First-principles data

GeO2 (No. 61) by vdW-DF3-opt1 => unit cell volume 236.9 Å³, number of formula units Z 8
4H-ZnS by GGA-PBE => unit cell volume 161.6 Å³, number of atoms in the cell 8